With r2SCAN+rVV10, we obtain for LiNa2I5 (C2/m) a volume of the unit cell (Z = 2) of 550.1 Å³ and a volume per atom of 34.38 Å³.
Calculations on Al2GaInBSb5 (Cm) with PET-OMAD-S (machine-learned potential) yield a volume of the unit cell of 545.8 Å³ and a number of formula units Z of 2.
With r2SCAN+rVV10, we obtain for 2H-WSe2 a volume of the unit cell of 124.0 Å³ and a number of formula units Z of 2.
With PBEsol, we obtain for Al3Ir2La (Cmcm) a volume of the unit cell of 435.1 Å³ and a number of atoms in the cell of 24.